Formula; Symmetry; Method; Result
orthorhombic Pd2IrV; Amm2; r²SCAN; "unit cell volume 226.1 Å³; number of formula units Z 4"
orthorhombic Ti2CN; Pmmn; PET-MAD-S 1.6 (machine-learned potential); unit cell volume (Z = 2) 78.99 Å³
SrMn2Sn2; Cmcm; PBE; unit cell volume (20 atoms) 496.2 Å³
perovskite SnCaO3; -; r2SCANh; unit cell volume (20 atoms) 245.2 Å³
cuprite Cu2O; -; r²SCAN; "unit cell volume 77.18 Å³; number of atoms in the cell 6"
rhombohedral CaPbS2; R-3m; r²SCAN; "unit cell volume (hexagonal axes, 12 atoms) 300.9 Å³; volume per atom 25.08 Å³"
orthorhombic BiSnMn; Fmmm; MACE-MPA-0 (machine-learned potential); unit cell volume (24 atoms) 536.0 Å³
tetragonal AlGaP2; P-4m2; PET-MAD-S 1.6 (machine-learned potential); "unit cell volume 81.57 Å³; number of formula units Z 1"
hexagonal GaCr2C; P63/mmc; LDA; unit cell volume (Z = 2) 83.68 Å³
orthorhombic Ag2RbBr3; Cmcm; r2SCAN+rVV10; "unit cell volume 757.0 Å³; number of formula units Z 4"
orthorhombic HfGeSi2O8; Imm2; PBEsol; "unit cell volume 229.0 Å³; number of atoms in the cell 24; volume per atom 9.541 Å³"
monoclinic Bi8O8TeS3; C2/m; PBEsol; "unit cell volume 725.2 Å³; number of atoms in the cell 40; volume per atom 18.13 Å³"
monoclinic NbTiSi4; P21/m; r²SCAN; "unit cell volume 174.8 Å³; number of atoms in the cell 12; volume per atom 14.57 Å³"
cubic LiNaSe; F-43m; HSE06; unit cell volume (12 atoms) 268.1 Å³
tetragonal Fe4CrB2Si; I4/mcm; MACE-MPA-0 (machine-learned potential); "unit cell volume (Z = 4) 308.5 Å³; volume per atom 9.639 Å³"
oP10-CrB4; -; r²SCAN; "unit cell volume 72.90 Å³; number of atoms in the cell 10; volume per atom 7.290 Å³"
CdZn4Se5; R3m; PET-OMat-S (machine-learned potential); "unit cell volume (hexagonal axes) 744.5 Å³; number of atoms in the cell 30"
cubic Sc4C3; I-43d; PBEsol; "unit cell volume 362.7 Å³; number of formula units Z 4"
TaSi5Mo2Ru4; I4/mmm; LDA; "unit cell volume 316.4 Å³; number of atoms in the cell 24"
Li2MnO2; P-3m1; rigid-ion Morse (force field); unit cell volume (Z = 1) 46.63 Å³
GeSe3; P43; r2SCAN+rVV10; "unit cell volume 422.7 Å³; number of atoms in the cell 16"
rhombohedral Ga5In2P7; R3m; MACE-MPA-0+D3(BJ) (machine-learned potential); "unit cell volume (hexagonal axes) 917.0 Å³; number of atoms in the cell 42; volume per atom 21.83 Å³"
Al5Rh3O12; R3; r²SCAN; unit cell volume (hexagonal axes, 60 atoms) 558.6 Å³
monoclinic Zn2Zr4O; C2/m; r²SCAN; unit cell volume (14 atoms) 245.6 Å³
monoclinic InCoCl6; C2; r2SCAN+U+rVV10; "unit cell volume 372.0 Å³; number of formula units Z 2"
rhombohedral CdZnCa4Li2; R-3m; PBE; unit cell volume (hexagonal axes, 24 atoms) 659.7 Å³
tetragonal LiNaTe; P42/mmc; TPSS; "unit cell volume 171.3 Å³; number of formula units Z 2"
tetragonal Bi4Pd4Zr3; I-42m; r2SCAN+SOC; "unit cell volume 534.2 Å³; number of formula units Z 2; volume per atom 24.28 Å³"
tetragonal TeMoO6; P4mm; LDA; "unit cell volume 111.7 Å³; number of atoms in the cell 8"
Mg3Zn3Al4N8; C2; PET-OMat-S (machine-learned potential); unit cell volume (36 atoms) 414.3 Å³
hexagonal MoS2; P-6m2; rev-vdW-DF2; "unit cell volume (12 atoms) 215.5 Å³; volume per atom 17.96 Å³"
hexagonal GaCu3CdMg; P63mc; PET-OMAD-S (machine-learned potential); "unit cell volume 172.6 Å³; number of formula units Z 2; volume per atom 14.38 Å³"